DFT results

DFT (r2SCAN) predicts that orthorhombic La2Pt4Ga3 (Cmce) has an average volume of lanthanum atoms by Bader partitioning of 19.9 Å³, an average volume of platinum atoms by Bader partitioning of 22.8 Å³ and an average volume of gallium atoms by Bader partitioning of 13.6 Å³. optB88-vdW gives HfZr3S6Se2 (P2/m) a computed largest spacing between adjacent energy levels near the Fermi level of 0.564 eV and a computed HOMO-LUMO energy gap ΔE_HL of 0.564 eV. DFT (r2SCAN) gives CaAu4Ga2 (I4/mmm) a hyperbolic spectral bandwidth Δ(ħω) of 0.00 eV and an absorptive part ε_2 of the interband dielectric function averaged from 800 to 2500 nm of 62. DFT (r2SCAN) gives orthorhombic lithium uranate (Pnma) a phonon cut-off frequency ν_max of 818 1/cm, a zone-center wavenumber ν_LO of the highest longitudinal mode of 818 1/cm, a ⟨ω_ph⟩ of 344 1/cm, a T_D derived from the average phonon frequency of 659 K, a largest phonon DOS gap of 0 1/cm and a vibrational energy at 0 K of 63.9 meV/atom.